First-principles data

| Crystal | Symmetry | Theory | Share of the positive part of the expansion at 300 K that modes with a negative Grüneisen parameter cancel, by r2SCAN [%] | Mean linear thermal expansion at 300 K in the full quasi-harmonic approximation by r2SCAN [10⁻⁶/K] | Mismatch between 21 × 10⁻⁶/K and the mean linear thermal expansion at 300 K by r2SCAN [10⁻⁶/K] |
|---|---|---|---|---|---|
| orthorhombic ZnAg<sub>4</sub> | Pnma, orthorhombic | r2SCAN meta-GGA | 0.00 | 26.0 | 0.5 |